DFT results

Formula, Symmetry, Theory, Remark, Result
MgHg2ZnTe4, P-4m2, HSE06, -, unit-cell volume (8 atoms) 266.1 Å³; volume per atom 33.26 Å³
KNaAg2I4, I222, PBEsol, -, cell volume 580.2 Å³; number of atoms in the cell 16
Ce2Ni4InSi3, P-4m2, r2SCAN, -, volume of the conventional unit cell 161.8 Å³; number of atoms in the cell 10
Cu7Co, Pmmm, PBE, -, conventional cell volume 94.80 Å³; number of atoms in the cell 8
ScSn2, I4_1/amd, r2SCAN, -, cell volume V (Z = 8) 564.7 Å³; volume per atom 23.53 Å³
1T-lithium titanium disulfide, -, r2SCAN, -, cell volume (Z = 1) 64.56 Å³
Eu2YNi9Ga6, P6/mmm, PBE+U, -, cell volume V 280.1 Å³; number of formula units Z 1; volume per atom 15.56 Å³
C4H5NO3, P2_12_12_1, HSE06+D3, -, cell volume (52 atoms) 481.0 Å³
Mg2CdCl6, C2/m, rev-vdW-DF2, -, unit cell volume 416.5 Å³; number of formula units Z 2
Ru4Al3Sn, Pmmm, HSE06, -, volume of the unit cell 111.4 Å³; number of atoms in the cell 8
GeTiO3, Amm2, MACE-MPA-0 (machine-learned potential), -, volume of the unit cell (10 atoms) 125.2 Å³
Zn2Cd2SSe2Te, Amm2, PBEsol, -, unit-cell volume (16 atoms) 410.3 Å³
Zn2Cd3Hg3Se2Te6, P1, PBEsol, -, unit cell volume 500.1 Å³; number of formula units Z 1; volume per atom 31.26 Å³
Mg2Zn2Cd2SSe5, P3m1, r²SCAN+rVV10, -, unit cell volume 300.0 Å³; number of atoms in the cell 12
CoAu5, Cmmm, PBEsol, not the ground state, unit cell volume (12 atoms) 193.1 Å³; volume per atom 16.09 Å³
BaMg2PtAu, I4mm, PBEsol, -, unit-cell volume (Z = 2) 232.7 Å³; volume per atom 23.27 Å³
DyNiPb4, Cmcm, PBE, -, volume of the conventional unit cell 637.4 Å³; number of atoms in the cell 24
BaSrMgMoO6, F-43m, PET-MAD-S 1.6 (machine-learned potential), -, unit-cell volume (Z = 4) 512.4 Å³; volume per atom 12.81 Å³
Pd8H7, Fm-3m, r2SCAN, -, unit-cell volume (Z = 4) 543.0 Å³
CaLaIr4As4, P4/mmm, PBEsol, -, volume of the unit cell (Z = 1) 188.4 Å³
Cs2LiBiCl6, P4/mmm, PBEsol, -, cell volume V (10 atoms) 308.4 Å³
Ta2Se5, C2/m, PBE, -, unit cell volume 497.5 Å³; number of formula units Z 2
zinc monoxide (ZnO), P4_2/mnm, MACE-MPA-0 (machine-learned potential), -, unit cell volume (8 atoms) 104.3 Å³; volume per atom 13.04 Å³
cadmium oxyorthosilicate (Cd3SiO5), P-43m, r2SCAN, -, unit cell volume 116.4 Å³; number of formula units Z 1
BiInO2, R-3m, r²SCAN+rVV10, -, cell volume (hexagonal axes) 199.4 Å³; number of formula units Z 3
K4Ge2SiTe6, P-1, r2SCAN, -, unit cell volume 920.9 Å³; number of formula units Z 2
Ca4Mg4SeSTe6, Pm, r2SCAN, -, volume of the unit cell 547.3 Å³; number of formula units Z 1
Ca5NiZn2, Fmmm, r2SCAN, -, unit cell volume 1783 Å³; number of atoms in the cell 64
RbEuSiS4, P212121, r²SCAN+rVV10, -, conventional cell volume (28 atoms) 730.8 Å³
MgAgP, P4/nmm, PET-MAD-S 1.6 (machine-learned potential), -, conventional cell volume 105.8 Å³; number of formula units Z 2
BaFe2Se4, I4/m, MACE-MPA-0 (machine-learned potential), not the ground state, unit cell volume (Z = 2) 334.8 Å³
NiAu2Zn, Fm-3m, optB88-vdW, -, conventional cell volume (Z = 4) 242.5 Å³